{"compound": "Y3CuGeS7", "space_group": "P63", "method": "r2SCAN", "B0 [GPa]": 66}
{"compound": "monoclinic ScSbO4", "space_group": "P2/c", "method": "DD-r²SCANH with spin-orbit coupling", "calculated VBM–CBM gap [eV]": 5.85}
{"compound": "tetragonal UNiSb2", "space_group": "P4/nmm", "method": "HSE06", "calculated VBM–CBM gap [eV]": 0.00}
{"compound": "tetragonal Cs4Zr6BBr17", "space_group": "P-421m", "method": "r²SCAN+rVV10", "5p-projected electron count per Cs site in the occupied bands": 6.0, "centroid of the occupied Cs 5p PDOS (E_VBM = 0) [eV]": -8.58, "4d-projected electron count per Zr site in the occupied bands": 2.9, "2p-projected electron count per B site in the occupied bands": 2.6, "centroid of the occupied B 2p PDOS (E_VBM = 0) [eV]": -1.97, "4p-projected electron count per Br site in the occupied bands": 5.4}
{"compound": "NZP (NaZr2(PO4)3)", "method": "r2SCAN", "strongest infrared line wavenumber [cm-1]": 1007, "intensity of the strongest IR band [km/mol]": 7087, "IR intensity summed over all modes [km/mol]": 20667, "highest polar longitudinal optical phonon frequency [cm-1]": 1239}
{"compound": "orthorhombic Pr3Zn11", "space_group": "Immm", "method": "r2SCAN", "elastic modulus c44 [GPa]": 47.5, "elastic modulus c55 [GPa]": 24.9, "elastic modulus c66 [GPa]": 43.4}
{"compound": "rhombohedral RbHoSe2", "space_group": "R-3m", "system": "at 600 K", "method": "r²SCAN+rVV10", "cubic anharmonicity of the forces at classical thermal amplitudes as a percentage of the harmonic term": 29, "four-phonon percentage of the total scattering rate of heat-carrying phonons": 15, "percentage contribution of tunneling to thermal conductivity": 6}
{"compound": "orthorhombic Ba2Zn4Ga3Ge", "space_group": "C222", "method": "r²SCAN+rVV10", "average DOS within approximately ±0.4 eV of the Fermi level [states/eV per atom]": 0.416}
{"compound": "monoclinic CaWSbO6", "space_group": "C2/c", "method": "r²SCAN+U", "electric field gradient (EFG) Vzz at antimony nuclei [×10²¹ V/m²]": -8.55, "Sb quadrupolar asymmetry parameter ηQ": 0.75, "size of the Sb NMR quadrupolar coupling CQ [MHz]": 112, "Sb NQR frequency ν_NQR (highest line) [MHz]": 31.0}
{"compound": "rhombohedral La3PtBi2Sb", "space_group": "R3m", "method": "r²SCAN+D4", "mass per unit volume [g cm⁻³]": 8.56, "energy above the convex hull of competing phases [meV per atom]": 46, "N(EF) [per eV per atom]": 0.03}
{"compound": "tetragonal ScRh5In4", "space_group": "P4/mmm", "method": "r2SCAN", "⟨ε2^inter⟩ (800–2500 nm)": 29}
{"compound": "monoclinic SrTe2O5", "space_group": "P21/c", "method": "r2SCAN", "m* of holes at 2° from the c-axis [m_0]": 4.0, "mh* along b [m_0]": 6.7, "hole effective mass at 2° from the normal to the bc plane [m_0]": 7.9}
{"compound": "Li3TaO4", "space_group": "Pmn21", "method": "r²SCAN shifted to the HSE06 gap", "long-wavelength limit of the optical refractive index n∞": 1.77, "high-frequency dielectric constant": 3.14, "refractive index at a wavelength of 589 nm": 1.80, "zero-frequency electronic birefringence Δn(0)": 0.008, "birefringence value (Δn) at λ = 589 nm": 0.009, "reciprocal dispersive power": 48}
{"compound": "MgIn2Te4", "space_group": "I-4", "method": "PBEsol, with HSE06's band energies", "hole mobility weighted by the density-of-states effective mass to the power 3/2 [cm² V⁻¹ s⁻¹]": 46, "ab-plane hole mobility μh for tetragonal, trigonal or hexagonal symmetry [cm² V⁻¹ s⁻¹]": 86}
{"compound": "cubic BaWF6", "space_group": "Fm-3m", "system": "+2% uniaxial strain along [001]", "method": "r2SCAN", "E_strained − E_unstrained [meV per atom]": 2.959, "uniaxial tensile stress (negative in compression) [GPa]": 1.827}
{"compound": "hexagonal La2O3", "system": "migration of the S_O–V_O pair, 2+ charge state", "method": "RPA+ on r²SCAN's orbitals", "remark": "this method missed its lab check", "ΔEm for migration in the (0 0 1) plane [eV]": 1.76}